Simulation summary

Formula  Symmetry  Method  Remark  Result
VOF  Pmn21  r²SCAN+U shifted to the HSE06 gap  -  zero-frequency electronic refractive index 2.08; electronic dielectric constant 4.33; index of refraction at 589 nm 2.45; long-wavelength birefringence 0.032; birefringence at 589 nm 0.238; photon energy at which the direct absorption coefficient reaches 1 μm⁻¹ 2.12 eV
CsHg2TlTe2Se2  C2  vdW-DF2  doubtful: it includes the strain energy of another functional's geometry  enthalpy of formation -0.3 eV atom⁻¹
TiRhIr6  Fm-3m  r²SCAN  -  unscreened Drude ħω_p 7.06 eV; LSPR quality factor −ε′/ε″ (λ = 633 nm) 0.27; total solar absorptance of an opaque surface 26 %; visible light transmittance of a 10 nm film 9 %; mean imaginary dielectric constant ε₂ due to interband transitions at wavelengths of 800 to 2500 nm 70
BaSiAs2  I-42d  HSE06+D3  -  computed band-gap energy 0.9 eV
monoclinic CoV2O6  -  r²SCAN+U  -  antiferromagnetic ordering temperature 6.5 K; magnetic ordering temperature in the mean-field approximation 9.0 K; Weiss constant θ 5.2 K; total magnon bandwidth W_mag 2.4 meV; maximum magnon propagation speed 0.33 km/s
MnRhIrPt  Pmmm  r²SCAN  metallic, and in good metals electrons carry most of the heat  bulk-to-shear modulus ratio 1.85; longitudinal sound velocity 5.14 km/s; transverse elastic wave velocity vt 2.88 km/s; average elastic wave velocity vm 3.21 km/s; Debye characteristic temperature 395 K; minimum lattice thermal conductivity 1.0 W/mK
Ru6Ga5Al  Cmmm  r²SCAN  -  CIE L* 61; CIELAB a* 4; CIE b* -17; chroma C* 17
La3Au/SiO2  -  r²SCAN with HSE06 band edges  a learned potential made the glass; doubtful  Schottky barrier Φp 6.08 eV
ZrSnS2  R-3m  r²SCAN  -  plasma energy ħω_p 5.09 eV; rms Fermi velocity ⟨v_F²⟩^(1/2) 6.91 ×10⁵ m/s; ρλ 14.2 ×10⁻¹⁶ Ω m²; minimum plasma energy ħω_p 3.50 eV; ħω_p (max) 5.72 eV; product of bulk resistivity and mean free path (ρ0λ) along the optimal axis 11.7 ×10⁻¹⁶ Ω m²
Rb3Ho2ErO6  C2/m  r²SCAN  4f levels left out  hull distance 2 meV/atom; crystallographic density Dx 7.02 g/cm³
Bi2Ga4O9  Pbam  HSE06, corrected for spin-orbit coupling  -  enthalpy of formation -1.6 eV atom⁻¹
Sr2Au4InSi3  P-4m2  r²SCAN  -  EFG Vzz (Sr) 2.46 ×10²¹ V/m²; quadrupole asymmetry parameter for strontium 0.45; Sr quadrupolar coupling constant CQ (absolute value) 18.2 MHz; max. NQR freq. (Sr) 2.98 MHz; EFG Vzz (In) -9.63 ×10²¹ V/m²; quadrupole asymmetry parameter for indium 0.00